NbS₂Cl₂ (space group C2/m) by r2SCAN+rVV10 => largest principal effective mass of holes 11.18 mₑ, energy separation between the highest and second-highest valence bands at the VBM k-point 1.14 eV, minimum energy separation to the next conduction band for states near the CBM 0.44 eV, smallest separation ΔE_min to the next band for near-edge hole states 0.89 eV, mean in-plane effective mass of electrons m_e* 1.79 mₑ
PdTiGe (space group F4̄3m) by PET-OMAD-S (machine-learned potential) => polycrystalline P-wave velocity 5.248 km s⁻¹, v_t (polycrystal) 2.577 km s⁻¹, Θ_D (elastic) 335.3 K